Simulation summary

- PbS₃ (lead sulfide) (P2₁/m): r2SCAN+rVV10 E_hull 84 meV atom⁻¹, cohesive energy Ec 3.33 eV atom⁻¹, mass per unit volume 4.95 g/cm³, E_form (SOC) -0.205 eV atom⁻¹
- C₁₇H₁₈BrO₂P (P1̄): r2SCAN+rVV10 E_hull 186 meV atom⁻¹, cohesive energy Ec 4.85 eV atom⁻¹, mass per unit volume 1.61 g/cm³
- Cu6 Ge1 S8 W1 (P6₃mc): r²SCAN E_hull 0.0 meV atom⁻¹, cohesive energy Ec 4.16 eV atom⁻¹, mass per unit volume 4.91 g/cm³, E_form (SOC) -0.481 eV atom⁻¹; vs measured: density = 4.892 g/cm³ (catamarcaite, hexagonal, calculated from X-ray cell)
- RbMnPuS₃ (rubidium manganese plutonium sulfide) (Cmcm): r2SCAN+rVV10 E_hull 24 meV atom⁻¹, cohesive energy Ec 4.54 eV atom⁻¹, mass per unit volume 5.03 g/cm³, E_form (SOC) -1.653 eV atom⁻¹
- Mn1 Sb2 Se4 (C2/m): r2SCAN+rVV10 E_hull 0.0 meV atom⁻¹, cohesive energy Ec 3.31 eV atom⁻¹, mass per unit volume 5.58 g/cm³, E_form (SOC) -0.467 eV atom⁻¹
- K3GaO3 (C2/m): r²SCAN E_hull 0.0 meV atom⁻¹, cohesive energy Ec 3.76 eV atom⁻¹, mass per unit volume 3.15 g/cm³
- Sr2Cu(BO3)2 (P21/c): r²SCAN E_hull 0.0 meV atom⁻¹, cohesive energy Ec 5.98 eV atom⁻¹, mass per unit volume 4.36 g/cm³
- CsTlPbF₆ (cesium thallium lead fluoride) (P312): r²SCAN E_hull 64 meV atom⁻¹, cohesive energy Ec 3.61 eV atom⁻¹, mass per unit volume 5.17 g/cm³, E_form (SOC) -2.347 eV atom⁻¹
- Bi2 Cl1 In1 S4 (C2/m): r2SCAN+rVV10 E_hull 0.0 meV atom⁻¹, cohesive energy Ec 3.39 eV atom⁻¹, mass per unit volume 6.23 g/cm³, E_form (SOC) -0.636 eV atom⁻¹
- NaGaCl4 (P212121): r2SCAN+rVV10 E_hull 0.0 meV atom⁻¹, cohesive energy Ec 3.26 eV atom⁻¹, mass per unit volume 2.61 g/cm³
- Li₂NbBr₆ (lithium niobium bromide) (R3̄): r2SCAN+rVV10 E_hull 16 meV atom⁻¹, cohesive energy Ec 3.44 eV atom⁻¹, mass per unit volume 4.19 g/cm³
- Co1 Fe2 O12 P3 (R3̄c): r2SCAN+U E_hull 60 meV atom⁻¹, mass per unit volume 3.56 g/cm³